Computed values

* NaFeN (P6<sub>3</sub>mc): PET-OMat-S+D3(BJ) (machine-learned potential) unit-cell volume 75.23 Å³, number of formula units Z 2
* K2HgCl4 (C2/m): GGA-PBEsol unit-cell volume 399.0 Å³, number of formula units Z 2
* CuInGe2O6 (R3): GGA-PBE unit-cell volume (hexagonal axes) 338.1 Å³, number of atoms in the cell 30
* Ca<sub>2</sub>MnI<sub>6</sub> (P-31m): r2SCAN+rVV10 unit-cell volume (Z = 1) 342.9 Å³
* SrTa2O6 (P63/mcm): r²SCAN unit-cell volume (18 atoms) 261.2 Å³
* Fe2Ni3Pt (P4/mmm): HSE (remark: doubtful: it relaxed to a cell whose proportions differ from the given one's by over 8%) unit-cell volume (Z = 1) 74.39 Å³
* ZrPdSn (P6<sub>3</sub>mc): HSE unit-cell volume 120.2 Å³, number of formula units Z 2
* InAl<sub>3</sub>Sb<sub>4</sub> (P3m1): rev-vdW-DF2 unit-cell volume (8 atoms) 253.1 Å³
* Cs<sub>2</sub>CuAuI<sub>6</sub> (I4/mmm): r2SCAN+rVV10 unit-cell volume 785.4 Å³, number of formula units Z 2
* PtSnS (Pca2<sub>1</sub>): vdW-DF3-opt2 unit-cell volume 234.2 Å³, number of atoms in the cell 12
* Sc<sub>2</sub>NiGa<sub>2</sub> (Amm2): r²SCAN unit-cell volume (Z = 2) 171.0 Å³
* LuGaSe<sub>2</sub> (Pm): r²SCAN unit-cell volume 85.71 Å³, number of atoms in the cell 4
* SrAg2Se2 (C2/c): GGA-PBEsol (remark: doubtful: it relaxed to a cell whose proportions differ from the given one's by over 8%) unit-cell volume 481.8 Å³, number of formula units Z 4, volume per atom 24.09 Å³
* SiGa (I-4m2): PET-MAD-S 1.6 (machine-learned potential) unit-cell volume (4 atoms) 67.00 Å³, volume per atom 16.75 Å³
* TbHI<sub>2</sub> (R3m): r2SCAN+rVV10 unit-cell volume (hexagonal axes, 12 atoms) 318.7 Å³
* CrO (chromous oxide) (R-3m): r2SCAN+U unit-cell volume (hexagonal axes) 138.0 Å³, number of atoms in the cell 12, volume per atom 11.50 Å³
* Ba<sub>3</sub>SrCu<sub>4</sub>O<sub>8</sub> (Cm): MACE-MPA-0 (machine-learned potential) unit-cell volume 526.9 Å³, number of atoms in the cell 32
* In(SeO<sub>4</sub>)(OH) (Cc): r²SCAN unit-cell volume 427.2 Å³, number of formula units Z 4, volume per atom 13.35 Å³
* FeTaV<sub>2</sub>O<sub>8</sub> (P2/m): r2SCAN+U unit-cell volume (12 atoms) 126.8 Å³
* MoS<sub>3</sub> (molybdenum(VI) sulfide) (Imma): r2SCAN+SOC unit-cell volume 309.0 Å³, number of atoms in the cell 16, volume per atom 19.32 Å³
* ScHfRuPt (F-43m): GGA-PBEsol unit-cell volume (Z = 4) 269.7 Å³
* InCu2Sb (P4/mmm): r²SCAN unit-cell volume (4 atoms) 78.37 Å³
* CoPtNi (Imm2): EAM (force field) unit-cell volume 71.97 Å³, number of atoms in the cell 6
* HgWO<sub>4</sub> (mercuric tungstate) (I4<sub>1</sub>/a): PET-OMat-S (machine-learned potential) unit-cell volume 330.8 Å³, number of atoms in the cell 24, volume per atom 13.78 Å³
* Nb2Mo2S5Se3 (P3m1): PBE+D3(BJ) unit-cell volume 226.1 Å³, number of formula units Z 1
* Sn<sub>4</sub>B<sub>2</sub>TeSe (P-6m2): PET-MAD-S 1.6 (machine-learned potential) unit-cell volume (8 atoms) 166.2 Å³
* Sc<sub>4</sub>InAl (P-6m2): r²SCAN unit-cell volume 133.0 Å³, number of formula units Z 1, volume per atom 22.17 Å³
* Cd<sub>5</sub>MgS<sub>6</sub> (C2/m): r²SCAN unit-cell volume (24 atoms) 477.3 Å³
* BaZn<sub>2</sub>O<sub>3</sub> (Cmc2<sub>1</sub>): r²SCAN unit-cell volume (24 atoms) 357.4 Å³, volume per atom 14.89 Å³
* Ti2CO2 (I-4m2): GGA-PBE unit-cell volume 142.7 Å³, number of atoms in the cell 10, volume per atom 14.27 Å³
* ScHfCuZn (P4mm): GGA-PBEsol unit-cell volume 68.16 Å³, number of atoms in the cell 4
* Hg<sub>2</sub>SeTe (R3m): HSE unit-cell volume (hexagonal axes) 776.8 Å³, number of atoms in the cell 24